Calculated properties

monoclinic Ca₄Pd₃PtZn₂ (C2, no. 5) by DFT (PBEsol) → unit cell volume (Z = 2) 412.0 Å³
tetragonal Rb₂ClI (P4/mmm, no. 123) by r2SCAN meta-GGA → unit cell volume 147.4 Å³, number of formula units Z 1
tetragonal Sc₂MgAl (P4/mmm, no. 123) by r2SCAN meta-GGA → unit cell volume 83.60 Å³, number of atoms in the cell 4
cubic Mn₃Ga (Fm3̄m, no. 225) by r2SCAN meta-GGA (remark: not the ground state) → unit cell volume (Z = 4) 233.1 Å³